Simulation summary

KLiN2O6 (space group R-3, rhombohedral) was studied in r2SCAN+rVV10, where its magnetic moment per formula unit equals 0.00 μB.
CsN6Rb (space group P4/nbm, tetragonal) was studied in DFT (r2SCAN), where its magnetic moment per formula unit equals 0.00 μB.
GeSn3Zr5 (space group P6_3/mcm, hexagonal) was studied in DFT (r2SCAN), where its magnetic moment per formula unit equals 0.00 μB.
Within r2SCAN+U, FeLa2O7Sb (space group Imma, orthorhombic) is found to have a magnetic moment per formula unit of 0.00 μB.
Al11Mg17Pb (space group Cm, monoclinic) was studied in DFT (r2SCAN), where its magnetic moment per formula unit equals 0.00 μB.
Within DFT (r2SCAN), B4NaNi4Y (space group C2, monoclinic) is found to have a magnetic moment per formula unit of 0.00 μB.
Within DFT (r2SCAN), La3Y2Si5 (space group Pnma) (remark: the magnetic order is undecided) is found to have a magnetic moment per formula unit of 0.95 μB.
Within r2SCAN+U, magnesium tantalate (space group Pc, monoclinic) is found to have a magnetic moment per formula unit of 0.00 μB.
Within r2SCAN+rVV10, LaOSbZn (space group P4/nmm, tetragonal) is found to have a magnetic moment per formula unit of 0.00 μB.
Within DFT (PBEsol), IrSi3Tc (space group Pbcn, orthorhombic) is found to have a magnetic moment per formula unit of 0.00 μB.
Within DFT (r2SCAN), Al4As4Mg (space group P-3m1, trigonal) is found to have a magnetic moment per formula unit of 0.00 μB.
Within DFT (r2SCAN), Ag3PO4 (space group P-43n) is found to have a magnetic moment per formula unit of 0.00 μB.
Bi2MgS4 (space group Fd-3m, cubic) was studied in r2SCAN+rVV10, where its magnetic moment per formula unit equals 0.00 μB.
thallium cobalt trichloride (space group Pnma, orthorhombic) was studied in r2SCAN+U+rVV10, where its magnetic moment per formula unit equals 0.00 μB.
CuGaLi2Sb2 (space group P-4m2, tetragonal) was studied in hybrid DFT (HSE06), where its magnetic moment per formula unit equals 0.00 μB.
CrMo3Nb4 (space group P4/mmm, tetragonal) was studied in DFT (r2SCAN), where its magnetic moment per formula unit equals 0.00 μB.
CsPbBi (space group C2/c) was studied in DFT (r2SCAN), where its magnetic moment per formula unit equals 0.00 μB.
Within r2SCAN+rVV10, Ni5Se8 (space group F-43m, cubic) is found to have a magnetic moment per formula unit of 0.00 μB.
Within DFT (PBE), Ti3TaNb6 (space group P4mm) is found to have a magnetic moment per formula unit of 0.00 μB.
Within rVV10, Co4Fe6NiPd (space group C2/m, monoclinic) (remark: another spin order may be lower) is found to have a magnetic moment per formula unit of 23.88 μB.
Fe3Mn5Nb4 (space group Amm2, orthorhombic) was studied in DFT (PBE), where its magnetic moment per formula unit equals 0.00 μB.
Within DFT (r2SCAN), La4InGe3 (space group Pmm2) is found to have a magnetic moment per formula unit of 0.00 μB.
In2LiPS2 (space group I-4m2, tetragonal) was studied in r2SCAN+rVV10, where its magnetic moment per formula unit equals 0.00 μB.
Co2MnSe4 (space group C2/m, monoclinic) was studied in optB88-vdW, where its magnetic moment per formula unit equals 4.55 μB.
Within DFT (PBE), Co4PdPtNi8 (space group P2/m) (remark: another spin order may be lower) is found to have a magnetic moment per formula unit of 12.63 μB.
Within r2SCAN+rVV10, NiCoPS3 (space group Pmn21) is found to have a magnetic moment per formula unit of 0.00 μB.
Hf4InGaC2 (space group Pmma) was studied in DFT (r2SCAN), where its magnetic moment per formula unit equals 0.00 μB.
HHgO4S (space group P-1, triclinic) was studied in HSE06+D3, where its magnetic moment per formula unit equals 0.00 μB.
Within DFT (r2SCAN), Mo2PV (space group I-42m, tetragonal) is found to have a magnetic moment per formula unit of 0.00 μB.
Within r2SCANh, Cu12GeSe24Si6Sr5 (space group C2, monoclinic) is found to have a magnetic moment per formula unit of 0.00 μB.
Mg4O5V (space group C2/m, monoclinic) was studied in DFT (r2SCAN), where its magnetic moment per formula unit equals 0.00 μB.
Within r2SCAN+rVV10, C4O6Y2 (space group C2/m, monoclinic) is found to have a magnetic moment per formula unit of 0.00 μB.